crystal  symmetry  system  theory  remark  result
Br9 Cs5 Nb2 S4  #71  -  r²SCAN+rVV10 and r²SCAN  -  position of the strongest Raman peak 322 cm⁻¹; area percentage of the strongest Raman peak 13; Raman efficiency (strongest line) 120 ×10⁻⁹ per cm per sr; Raman efficiency summed over all modes 920 ×10⁻⁹ per cm per sr; mean optical dielectric constant 3.44
CoAl3O6  R3  -  Meep, on r²SCAN+U with the gap of HSE06  -  extinction ratio of the wire grid at 248 nm 8.1 dB; 248 nm transmittance as a wire-grid polarizer 75 %
Fe2 I1 Na1 O6  #146  -  HSE06  -  lowest optical-branch frequency at the BZ center (negative for an imaginary mode) 106.7 cm⁻¹
Cu2 Fe1 S4 Si1  #121  -  r2SCAN  -  calculated VBM–CBM gap 0.86 eV
Sr2EuMoO6  P21/c  -  r2SCAN  -  atomic volume 14.4 Å^3/atom
Li2 Np1 S4 Tl2  #12  -  r2SCAN  -  electron density-of-states effective mass 5.3 m0; N$_{C}$ (300 K) 3e+20 cm^-3; CB1–CB2 separation within the CBM spin channel 0.03 eV; separation between the spin-up and spin-down conduction band minima 0.81 eV; valence-band hole effective mass 3.6 m0; hole DOS effective mass 5.3 m0
F2 Mn1 O1  #14  -  r²SCAN+U  -  compression modulus 36 GPa
Al1 N7 O2 Si5 Sr1  #1  -  r2SCAN  -  3p-projected electron count per Al site in the occupied bands 0.8; aluminum 3p band centre (filled states only, valence band top at zero) -4.10 eV; 3p-projected electron count per Si site in the occupied bands 1.1; silicon 3p band centre (filled states only, valence band top at zero) -5.02 eV; 2p-projected electron count per O site in the occupied bands 5.2; oxygen 2p band centre (filled states only, valence band top at zero) -4.33 eV
orthorhombic SrNbO$_{3}$(101) on cubic Ir(100)  -  -  r²SCAN+rVV10  -  work of separation per unit area 3.33 J m⁻²; minimum interfacial distance 2.14 Å; work function difference (SrNbO$_{3}$ minus Ir) -3.55 eV
BiMnRhSe4  P21/c  -  r²SCAN+rVV10  -  largest local moment 4.24 Bohr magnetons; magnetisation μ$_{0M}$ 0.00 T; energy of the lowest non-ferromagnetic order relative to the ferromagnetic state -30 meV per magnetic atom
H5 K3 Mg1  #140  -  HSE06  -  calculated min. direct gap 4.50 eV; calculated band gap with SOC 4.43 eV
AuCuAg  P3m1  -  r²SCAN+SOC  doubtful: it includes the strain energy of another functional's geometry  ΔE$_{f}$ 0.03 eV per atom
Sr2Ir4Ge3Sb  P-4m2  -  r2SCAN  -  atomic volume 19.6 Å^3/atom
Si2 Ta2 V1  #127  -  PET-OMAD-S (machine-learned potential)  -  lowest optical-branch frequency at the BZ center (negative for an imaginary mode) 79.50 cm⁻¹
Br3 Cl1 Hg1 Na2  #38  -  PET-OMAD-S+D3(BJ) (machine-learned potential)  -  compression modulus 19 GPa
wurtzite ZnSe  P63mc  Se vacancy, in the growth that favours it most  r²SCAN with HSE06 band edges  -  formation energy at the VBM for charge state +2 -0.42 eV; formation energy at the VBM for charge state 0 2.24 eV
Al2 Ca1 Si2  #164  -  r2SCAN  -  imaginary part of the interband dielectric function at 3 eV 30; imaginary part of the interband dielectric function at 5 eV 9.9
thortveitite (Sc2Si2O7)  C2/m  P on Si's site, in the growth that favours it most  r²SCAN with HSE06 band edges  -  formation energy at the VBM for charge state +1 -3.54 eV; formation energy at the VBM for charge state 0 1.89 eV; formation energy at the VBM for charge state -1 7.38 eV
C1 Ti1 V1  #156  -  r2SCAN  -  calculated density 5.17 g/cc
Th2Se5  Pbcn  -  r²SCAN0  -  calculated VBM–CBM gap 2.34 eV
Bi3 Mn1 Zr5  #189  -  r2SCAN  -  ΔE$_{f}$ -0.38 eV per atom
Nb1 Rh1 Ta2  #123  -  r2SCAN  -  shortest Ta–Rh bond length 2.79 Å; shortest Ta–Nb bond length 2.81 Å
NiPS  P21/c  -  r2SCAN  -  N(E$_{F}$) 0.46 per eV per atom
CoAsTe  P213  -  r2SCAN  -  main component V$_{zz}$ of the EFG tensor at Co -4.00 ×10²¹ V/m²; η$_{Q}$(Co) 0.00; magnitude of the Co quadrupole coupling constant 40.7 MHz; highest NQR transition frequency for Co 8.72 MHz; main component V$_{zz}$ of the EFG tensor at As 18.4 ×10²¹ V/m²; η$_{Q}$(As) 0.00
Fe1 Mn1  #51  -  r2SCAN  -  CIELAB lightness L* 79; redness (a*) 1; CIELAB b* 1; chroma in the CIE L*a*b* colour space 2
Al2 Ga1 In1 N4  #111  -  PBEsol on HSE06 bands + spin-orbit coupling  -  basal-plane hole mobility at room temperature 48.98 cm²/Vs; hole drift mobility μ$_{p}$ (∥ c, T = 300 K) 43.80 cm²/Vs; hole mobility at room temperature averaged over directions in the strained plane 48.98 cm²/Vs; μ$_{p}$ normal to the strained plane at room temperature 43.80 cm²/Vs
MgAl2Si2  P-3m1  -  r²SCAN + spin-orbit coupling  The undoped crystal's own electrons and holes change the coefficient by 10 μV/K or more up to 10²¹ per cm³ at 300 K, up to 10²¹ at 600 K and up to 10²¹ at 900 K, and the second set's often at heavier doping and lower temperature too. Those values, of which some even have their sign reversed, hang on the overlap, and on giving electrons and holes the same relaxation time. r2SCAN can close a real gap. HSE06 gives these bands no gap  intrinsic a-axis thermopower at room temperature -27 μV K⁻¹; intrinsic a-axis thermopower at 600 K -47 μV K⁻¹; intrinsic a-axis thermopower at 900 K -61 μV K⁻¹; intrinsic Seebeck coefficient along the c axis at room temperature 3 μV K⁻¹; intrinsic Seebeck coefficient along the c axis at 600 K 6 μV K⁻¹; intrinsic Seebeck coefficient along the c axis at 900 K 5 μV K⁻¹
Ge1 La6 Sn1  #123  -  r2SCAN  -  imaginary part of the interband dielectric function at 0.5 eV 51; imaginary part of the interband dielectric function at 0.75 eV 52; imaginary part of the interband dielectric function at 1 eV 48; imaginary part of the interband dielectric function at 1.25 eV 36; imaginary part of the interband dielectric function at 1.5 eV 23; imaginary part of the interband dielectric function at 2 eV 23
Bi1 Cs3 Te3  #198  light: 520, lifetime: 1, gap: HSE06, bands: semilocal  a photovoltaic cell's simulation (drift-diffusion, with HSE06's gap and AMSET on r²SCAN's bands)  -  monochromatic cell efficiency η at 520 nm 41.9 %; open-circuit voltage (V$_{OC}$) at a laser wavelength of 520 nm 1.33 V; I$_{sc}$ per watt of incident laser power at 520 nm 390 mA/W; fill factor under 520 nm laser illumination 81 %
magnesium hexafluoroantimonate  #2  -  rVV10  -  compression modulus 23 GPa
Ge1 Nb1 Pd1  #62  -  r2SCAN  -  main component V$_{zz}$ of the EFG tensor at Nb -2.27 ×10²¹ V/m²; η$_{Q}$(Nb) 0.59; magnitude of the Nb quadrupole coupling constant 17.6 MHz; highest NQR transition frequency for Nb 2.84 MHz; main component V$_{zz}$ of the EFG tensor at Pd -1.56 ×10²¹ V/m²; η$_{Q}$(Pd) 0.72
Ba3 O6 Sb1  #148  -  r2SCAN  -  Curie temperature T$_{C}$ 85 K; magnetic transition temperature from mean-field theory (MFT) 135 K; Curie–Weiss temperature 135 K; total magnon bandwidth W$_{mag}$ 594 meV